- PtTeSe on HfS2: r²SCAN+rVV10 with HSE06 band edges (remark: this method failed a lab check: barrier for holes) valence band discontinuity ΔEv (positive if higher in the bottom layer) -1.192 eV
- 2D heterostructure PtO₂/GaSe: r²SCAN+rVV10 with HSE06 band edges (remark: this method failed a lab check: barrier for holes) valence band discontinuity ΔEv (positive if higher in the bottom layer) 1.79 eV
- Bi2Te2Se on ZrS3: r²SCAN+rVV10 with HSE06 band edges (remark: this method failed a lab check: barrier for holes) valence band discontinuity ΔEv (positive if higher in the bottom layer) -0.963 eV
- SrFI on PtTeS: r²SCAN+rVV10 with HSE06 band edges (remark: this method failed a lab check: barrier for holes) valence band discontinuity ΔEv (positive if higher in the bottom layer) 0.774 eV